Computed values

crystal; space group; case; functional; remark; result
W2MoO7; P1; -; r2SCAN; -; magnetic moment 0.00 μB/atom
LiBrF6; R-3m; -; HSE06; doubtful: two programs disagree under PBEsol; mean distance from the Li site to its 12 nearest neighbours 3.022 Å
Sc3TiMnP5; R-3m; -; r2SCAN+rVV10; -; volume 17.2 Å³/atom
TiRh3In2; P4/mmm; Hf substituting for Ti, 1 in 4; r2SCAN; -; density of states within about 0.4 eV of the Fermi level 0.530 states/eV per atom